* tetragonal PbGa$_{2}$Mg$_{5}$ (I4/mcm): r2SCAN meta-GGA magnetic moment 0.00 μB per atom
* rhombohedral Ta$_{3}$NaS$_{6}$ (R32): r²SCAN+rVV10 magnetic moment 0.00 μB per atom
* K2PdPo2 (Immm): r2SCAN meta-GGA magnetic moment 0.00 μB per atom
* tetragonal TiNi$_{2}$Mg$_{4}$O$_{8}$ (I4/mmm): HSE06 hybrid DFT magnetic moment 0.00 μB per atom
* K2Pb2Ge2O9 (Cmcm): r2SCAN meta-GGA magnetic moment 0.00 μB per atom
* BaPtAs (P63/mmc): r²SCAN+rVV10 magnetic moment 0.00 μB per atom
* monoclinic CeAgRb$_{2}$F$_{6}$ (P2$_{1}$/c): r²SCAN+U (remark: the magnetic order is undecided) magnetic moment 0.10 μB per atom
* tetragonal InY (P4/mmm): r2SCAN meta-GGA magnetic moment 0.00 μB per atom